Computed values

Within r2SCAN and r2SCAN+rVV10, C2H3KN8O2 (space group P-1) is found to have an electronic part of the relative permittivity (εel) of 2.87, an ionic dielectric constant of 1.91, a refractive index (RI) of 1.70, a n_max − n_min of 0.494, a below-gap reflectance of 0.067 and an electronic dipole polarizability of 15.6 Å³ per formula unit.

Within HSE06 hybrid DFT, IrMn₄Ta₅ (space group P4/mmm) (+2.4% uniaxial strain along [110], other dimensions held) is found to have a computed energy gap of 0.00 eV.

Within HSE06 hybrid DFT, F₆K₂MoTl (space group P2₁/c) is found to have a computed energy gap of 3.71 eV.

Within r2SCAN meta-GGA, As₂Na₂V (space group Ibam) is found to have an E above hull of 0.0 meV/atom, an E_coh per atom of 3.12 eV per atom and a ρ_calc of 3.41 g cm⁻³.

Within r2SCAN+rVV10 with HSE06 band edges, P on S's site in ZrS3 (space group Cmcm) (site 8g at 0.2 0.91 0.25, in the growth that favours it most) is found to have a midgap formation energy of 1.50 eV.

C₇H₆ClNO (space group P2₁/c) was studied in r2SCAN+rVV10, where its E above hull equals 399 meV/atom, its E_coh per atom equals 4.87 eV per atom and its ρ_calc equals 1.58 g cm⁻³.

ZrNi2In5 (space group I4/mmm) was studied in r2SCAN meta-GGA, where its minimum Ni–In interatomic distance equals 2.62 Å and its minimum Zr–In interatomic distance equals 3.07 Å.

Within TASK, MgS₅Zn₄ (space group P3m1) is found to have a computed energy gap of 3.94 eV.

B₂Co₃Nb (space group P6/mmm) was studied in r2SCAN meta-GGA, where its magnitude of e²qQ/h at the Co site equals 6.71 MHz, its frequency of the uppermost Co NQR line equals 1.44 MHz, its principal EFG component Vzz at the B site equals -0.70 ×10²¹ V/m², its B-site field-gradient asymmetry parameter equals 0.00, its magnitude of e²qQ/h at the B site equals 0.686 MHz and its frequency of the uppermost B NQR line equals 0.343 MHz.

Within r2SCAN meta-GGA, MgN₅Zr₄ (space group I4/m) is found to have a formation enthalpy of -1.83 eV per atom.

Within r2SCAN with independent particles and HSE06's gap, at 589 nm, pseudowollastonite-type O₃SiSr (gap: HSE06, wavelength: 589, thickness: 500) is found to have a refractive index at 589 nm (for photon energies below the direct gap) of 1.62 and a Δn at 589 nm (for hν < direct Eg) of 0.027.

Within r2SCAN meta-GGA, Sb₂Ti₅V (space group P-4m2) is found to have a formation enthalpy of -0.40 eV per atom.

Nb2V2CoNi (space group Amm2) was studied in r2SCAN meta-GGA, where its bulk elastic modulus equals 196 GPa.

Within r2SCAN meta-GGA, K₂N₂Si (space group Ibam) is found to have an E above hull of 6 meV/atom, an E_coh per atom of 3.90 eV per atom and a ρ_calc of 2.71 g cm⁻³.

Within r2SCAN meta-GGA, Ba₂Cu₄Zn₅ (space group C2/m) is found to have a principal EFG component Vzz at the Ba site of 5.83 ×10²¹ V/m², a Ba-site field-gradient asymmetry parameter of 0.70, a magnitude of e²qQ/h at the Ba site of 33.3 MHz and a frequency of the uppermost Ba NQR line of 18.0 MHz.

LaNOSr (space group Pmma) (at 600 K) was studied in r2SCAN meta-GGA, where its κph ∥ a equals 7.0 W m⁻¹ K⁻¹, its κph ∥ b equals 4.1 W m⁻¹ K⁻¹ and its κL along c equals 3.9 W m⁻¹ K⁻¹.